Computed values

## CuCo2O4 (copper cobaltite) (No. 74)
r2SCAN+U results
bulk modulus: 204 GPa

## Ba2PbF8 (No. 8)
DFT-HSE06 results
computed least direct gap: 4.39 eV
computed band gap with spin-orbit coupling: 4.40 eV
computed least direct gap with spin-orbit coupling: 4.40 eV

## FeV3O8 (No. 8)
r2SCAN+U results
remark: without LO-TO splitting
highest zone-center phonon frequency: 935 cm⁻¹

## C10H10N4O (P-1)
r2SCAN+SOC results
r2SCAN gap with the coupling: 3.07 eV

## CsSm2CuSe4 (No. 63)
r2SCAN+rVV10 shifted to the HSE06 gap results
remark: 4f levels left out
computed onset above band gap: 0.46 eV
onset of direct absorption at 10 per μm: 3.17 eV
direct absorption at 589 nm: 1.1 per μm
efficiency of an ideal solar cell 0.5 μm thick by direct absorption: 14.6 %

## Pt5Si (No. 12)
DFT-r2SCAN results
volume: 15 Å³ per atom

## CoMoPoO6 (P21212)
r2SCAN+U+rVV10 results
Neel temperature: 21 K
mean field temperature: 53 K
Curie Weiss temperature: -59 K

## NbPtSi contact to Ga2AsSb(110)
DFT-r2SCAN results
interface energy: 0.91 J/m²

## KInTe2 (I4/mcm), electrons
r2SCAN+SOC results
Seebeck coefficient at 600 K (doping 1e+18 per cm³): -458 μV/K
Seebeck coefficient at 600 K (doping 1e+19 per cm³): -270 μV/K
Seebeck coefficient at 600 K (doping 1e+20 per cm³): -145 μV/K
Seebeck coefficient at 600 K (doping 1e+21 per cm³): -75 μV/K

## A15 V3Pd
DFT-r2SCAN results
density of states within about 0.4 eV of the Fermi level: 1.261 states/eV per atom
shear modulus (Hill average): 88.80 GPa
Young's modulus (Hill average): 233.9 GPa
elastic constant C11: 384.7 GPa
elastic constant C12: 126.9 GPa
elastic constant C44: 68.94 GPa

## La4GaGe2 (No. 122)
DFT-r2SCAN results
states at the Fermi level: 1.02 per eV per atom

## Ca4Bi6O13 (No. 38)
DFT-r2SCAN results
field gradient Vzz (Ca): 1.85 ×10²¹ V/m²
field gradient's asymmetry (Ca): 0.15
quadrupole coupling size (Ca): 1.82 MHz
highest NQR line (Ca): 0.389 MHz